r2SCAN gives the scandium aluminum oxide Sc$_3$Al$_5$O$_{12}$ (R-3) a mass density of 3.97 g/cm³, an energy above the lowest-energy combination of other phases of 74 meV per atom and an atomisation energy per atom of 6.65 eV/atom.
r2SCAN gives Na$_3$Ga(PO$_4$)$_2$ (P-1) a stiffness matrix element C$_{11}$ of 88.0 GPa, a stiffness matrix element C$_{12}$ of 28.8 GPa, a stiffness matrix element C$_{13}$ of 37.1 GPa, a stiffness matrix element C$_{22}$ of 106 GPa, a stiffness matrix element C$_{23}$ of 32.4 GPa and a stiffness matrix element C$_{33}$ of 91.3 GPa.